crystal & symmetry & case & functional & remark & CBM effective mass [m_0] \\
\hline
Lu$_{2}$Bi$_{4}$O$_{9}$ & C2 & same cell size and shape as La$_{2}$Bi$_{4}$O$_{9}$ & r²SCAN & - & 0.75 \\
Zr$_{6}$N$_{6}$TeS$_{2}$ & P$\bar{3}$1m & - & WC & doubtful: the gap is so narrow that the bands may be inverted & 0.42 \\
Rb2ScInIBr5 & P1 & - & r²SCAN & doubtful & 1.24 \\
C$_{28}$H$_{30}$O$_{2}$S$_{2}$ & P$\bar{1}$ & under 1.5 GPa & r²SCAN+D3(BJ) & - & 1.36 \\
post-perovskite MgGeO$_{3}$ & - & -1% biaxial strain parallel to (001) & GGA-PBEsol & - & 0.29 \\
K$_{2}$TcBr$_{2}$F$_{4}$ & C2/m & - & r²SCAN & - & 25.00 \\
Be2Cl3I & Cm & - & rMGGAC & doubtful & 1.00 \\
Na$_{3}$Y$_{2}$ScS$_{6}$ & C2/m & - & r²SCAN & - & 0.68 \\